Within DFT-r2SCAN, Cs3CoF6 (space group Fm-3m) (remark: not the ground state) is found to have a net magnetisation of 4.0 μB per formula unit.

LiPbZrVO6 (space group R3, no. 146) was studied in DFT-r2SCAN, where its total magnetic moment equals 0.00 μB per formula unit.

Within DFT-r2SCAN, the scandium molybdenum nitride Sc2MoN (space group P4mm, no. 99) is found to have a total spin moment per formula unit of 0.00 μB.

the titanium vanadium oxide TiVO4 (space group I-4m2, no. 119) was studied in DFT-PBE, where its magnetic moment equals 0.99 μB/formula unit.

rhombohedral bismuth iron oxide was studied in revPBE (remark: not the ground state), where its total magnetic moment equals 4.89 μB/formula unit.

Within DFT-HSE06, Ca2AlAsO6 (space group P2_1/c, no. 14) is found to have a magnetic moment of 0.00 μB per formula unit.

Within DFT-r2SCAN, the molybdenum chromium zinc carbide Mo4Cr2Zn3C3 (space group C2/c, no. 15) is found to have a magnetic moment per formula unit of 3.66 μB.

GaAl4As3P2 (space group Cmc21) was studied in DFT-HSE06, where its net magnetic moment per f.u. equals 0.00 μ_B.